- monoclinic InGaZnO₄ (space group P2/m, monoclinic), Zn–vacancy defect pair (ZnGa–VGa), an ordered alloy: r²SCAN (remark: the host may rearrange around Zn_Ga–v_Ga(+2); Zn_Ga–v_Ga(+2) has rearranged away from the named sites; Zn_Ga–v_Ga(+1) can rearrange into a lower defect; the host may rearrange around Zn_Ga–v_Ga(+1)) (1+/2+) double donor level above the valence band -0.07 eV
- monoclinic Sc₂Se₃ (space group C2/m, monoclinic), Zr-for-Sc substitution (ZrSc), site 4g at 0 0.33 0: HSE (0/1+) donor level above the valence band 1.39 eV, (0/1+) donor level below the conduction band 0.01 eV
- orthorhombic InAsSe₃ (space group Cmc2₁, orthorhombic), F-for-Se substitution (FSe), site 4a at 0 0.42 0.32: HSE (remark: further charges may be stable) (0/1+) donor level above the valence band 1.22 eV, (0/1+) donor level below the conduction band 0.00 eV
- γ-Si₃N₄, Al-for-Si substitution (AlSi), site 8a at 0.12 0.12 0.12: r2SCAN with HSE06 band edges (1−/0) acceptor level above the valence band 0.40 eV, (1−/0) acceptor level below the conduction band 4.35 eV
- monoclinic Ca₂Ta₂O₇ (space group C2/m, monoclinic), Ni-for-Ta substitution (NiTa): HSE (remark: further charges may be stable) (1+/2+) double donor level above the valence band 1.05 eV, (1+/2+) double donor level below the conduction band 5.20 eV, (1−/1+) transition level above the valence band 1.69 eV, (1−/1+) transition level below the conduction band 4.56 eV, (2−/1−) double acceptor level above the valence band 2.48 eV, (2−/1−) double acceptor level below the conduction band 3.77 eV
- trigonal AlSiO₃ (space group P3̄1m, trigonal), F-for-O substitution (FO): HSE (0/1+) donor level above the valence band 4.36 eV, (0/1+) donor level below the conduction band 2.45 eV, (1−/0) acceptor level above the valence band 4.93 eV, (1−/0) acceptor level below the conduction band 1.88 eV
- BiRuSe (space group P21/c), O on Se's site: HSE (remark: further charges may be stable) (1+/2+) double donor level above the valence band 0.09 eV, (1+/2+) double donor level below the conduction band 0.86 eV, (0/1+) donor level above the valence band 0.23 eV, (0/1+) donor level below the conduction band 0.72 eV
- Ca2PtSnO6 (space group P21/c), Li on Ca's site: HSE (remark: further charges may be stable) (1−/0) acceptor level above the valence band 0.33 eV, (1−/0) acceptor level below the conduction band 2.42 eV
- O'-form P₂O₅, H at an interstitial site (Hᵢ): HSE (1−/1+) transition level above the valence band 4.46 eV, (1−/1+) transition level below the conduction band 2.98 eV
- Ag3SbSe2S2 (space group C2), Sr on Ag's site, site 2a at 0 0 0: HSE (remark: further charges may be stable) (0/1+) donor level above the valence band 1.06 eV, (0/1+) donor level below the conduction band 0.02 eV
- tetragonal Ga₂TeS₄ (space group I4/m, tetragonal), Cl-for-S substitution (ClS): DD-RSH-CAM (1−/1+) transition level above the valence band 1.66 eV, (1−/1+) transition level below the conduction band 1.12 eV
- monoclinic SrBiO₃, N-for-O substitution (NO), site 4e at 0.23 0.69 0.45: r2SCAN with HSE06 band edges (remark: further charges may be stable) (1−/1+) transition level above the valence band 0.65 eV, (1−/1+) transition level below the conduction band 0.54 eV
- CdZn3Se4 (space group P-43m), Cr on Zn's site: r2SCAN with HSE06 band edges (0/1+) donor level above the valence band 0.72 eV, (0/1+) donor level below the conduction band 1.37 eV, (1−/0) acceptor level above the valence band 2.04 eV, (1−/0) acceptor level below the conduction band 0.06 eV
- anhydrite (CaSO₄) (space group Cmcm, orthorhombic), Cu at an interstitial site (Cuᵢ): HSE (remark: further charges may be stable) (1+/2+) double donor level above the valence band 1.54 eV, (1+/2+) double donor level below the conduction band 6.55 eV, (1−/1+) transition level above the valence band 5.72 eV, (1−/1+) transition level below the conduction band 2.37 eV
- tetragonal ZnGa₂SiAs₄ (space group I4̄2m, tetragonal), Si on the Ga site (SiGa): HSE (0/1+) donor level above the valence band 1.68 eV, (0/1+) donor level below the conduction band 0.00 eV
- rhombohedral BaSrO₂ (space group R3̄m, rhombohedral), O-site vacancy (VO): HSE (remark: further charges may be stable) (1+/2+) double donor level above the valence band 2.55 eV, (1+/2+) double donor level below the conduction band 1.45 eV